Simulation summary

[N12] GaB5P6 (P3m1), O on the P site (site 2 of 6), 5.56% O: N(E) within ~0.4 eV of EF = 0.088 states/eV per atom
[r²SCAN + spin-orbit coupling] BaWS4 (P21/c): spin splitting of the valence band = 0.00 meV, valence-band spin-splitting coefficient α = 0.00 eV Å, spin splitting of the conduction band = 0.00 meV, spin-splitting coefficient αCB = 0.00 eV Å
[r²SCAN] Fe4Co8Al3P (Pm-3m): volume = 11.2 Å³ per atom
[r²SCAN+U] MnFeTi2O6 (P1): square root of the a-axis mean-square displacement of Ti at 298 K = 0.065 angstrom, root-mean-square displacement of titanium atoms along b at 298 K = 0.064 angstrom, r.m.s. amplitude of thermal vibration of Ti along the c-axis at T = 298 K = 0.067 angstrom, square root of the a-axis mean-square displacement of O at 298 K = 0.074 angstrom, root-mean-square displacement of oxygen atoms along b at 298 K = 0.075 angstrom, r.m.s. amplitude of thermal vibration of O along the c-axis at T = 298 K = 0.078 angstrom
[r²SCAN] YFeNi4 (P-6m2): 400–700 nm absorption cross section per volume of a sphere in water in the small-particle limit = 15 μm²/μm³, 700–1350 nm absorption cross section per volume of a sphere in water in the small-particle limit = 3.9 μm²/μm³
[r²SCAN] CsBrF2 (Pnnm): total (electronic + ionic) dielectric constant = 5.2
[r²SCAN] CdGaIO6 (P-31c): effective mass of electrons in the (001) plane = 0.31 m0, electron mass parallel to the c-axis = 0.36 m0
[r²SCAN] GaAlBi (P-1): ħω_p (intraband, unscreened) = 6.38 eV, smallest principal Drude plasma energy ħω_p = 4.90 eV, lowest plasmon excitation energy = 13.72 eV, LSPR quality factor −ε′/ε″ (λ = 633 nm) = 0.68, solar absorptivity of the opaque material = 25 %, visible transmittance T_vis at a film thickness of 10 nm = 12 %
[HSE06, on the structure from r²SCAN+rVV10, of the electrons alone, at long wavelengths] Ruddlesden-Popper Ba2ZrO4 (I4/mmm): birefringence Δn calculated with HSE06 = 0.028, HSE06 refractive index = 1.987
[r²SCAN+rVV10] Ag3SiS4 (I-42m): modulus of rigidity = 12 GPa, modulus of elasticity = 33 GPa
[r²SCAN] Ti6PtC4 (Cmcm): Ti 3d projected DOS at the Fermi level (states/eV per Ti atom) = 0.45, Pt 5d projected DOS at the Fermi level (states/eV per Pt atom) = 0.22, C 2p projected DOS at the Fermi level (states/eV per C atom) = 0.071
[r²SCAN+rVV10] Sr6SbSe4 (Cmcm): Sr–Se nearest-neighbor distance = 3.04 angstrom, Sr–Sb nearest-neighbor distance = 3.31 angstrom
[SevenNet-l3i5 (machine-learned potential)] LaZrNbO6 (P-31c): elastic stiffness c44 = 53.65 GPa, VRH Poisson's ratio = 0.318, polycrystalline P-wave velocity = 6.144 km s⁻¹, polycrystalline transverse sound velocity = 3.176 km s⁻¹, θD^el = 431.3 K
[DFT-LDA] Fe2WCSn (P4/mmm), -1% biaxial strain in the (001) plane: magnetic moment per atom = 0.39 μB per atom
[r²SCAN with HSE06 band edges] Ba3Ir/a-Al2O3 stack (remark: a learned potential made the glass; doubtful): hole barrier height = 5.092 eV
[r²SCAN] Y3Pd5 (P-62m): colour parameter L* = 75, a* value = 1, CIELAB b* (+ yellow, − blue) = 0.00, colour coordinate C* (CIELAB) = 1
[GGA-PBEsol] Ba3Pd4Zn4 (I-43m) (remark: without LO-TO splitting): highest Γ-point phonon frequency = 229 1/cm
[r²SCAN+rVV10] Cs3Cd2PuBr9 (P-3m1): absolute value of the spin moment μS at the Pu site (SOC included) = 4.93 μB
[r²SCAN+rVV10] Sn2IrO6 (P21/c) (remark: the magnetic order is undecided): magnetic moment per atom = 0.01 μB per atom
[r²SCAN+rVV10] K2NiTiS4 (C2/c): electron mass parallel to the c-axis = 12 m0
[optPBE-vdW] YTi2 (R-3m): E_form = 0.25 eV per atom
[HSE] CsEuI2Cl (P4/mbm): calculated minimum direct band gap = 3.19 eV, calculated energy gap including spin-orbit interaction = 3.01 eV
[PBEsol on HSE06 bands + spin-orbit coupling] MgGeP2 (P-4m2), -1.5% uniaxial strain along [100]: directionally averaged electron mobility at 300 K = 1082 cm²/Vs, electron mobility along the stress direction at 300 K = 649.6 cm²/Vs, mean electron mobility transverse to the applied stress at 300 K = 1298 cm²/Vs, directionally averaged hole mobility at 300 K = 72.54 cm²/Vs, hole mobility parallel to the applied stress at 300 K = 177.0 cm²/Vs, average hole mobility perpendicular to the stress at 300 K = 20.32 cm²/Vs
[r²SCAN] orthorhombic perovskite CaHfO3: ρ = 6.99 g/cm³, signed distance to the hull of all other phases (positive above) = -38 meV atom⁻¹, cohesive energy per atom = 7.07 eV per atom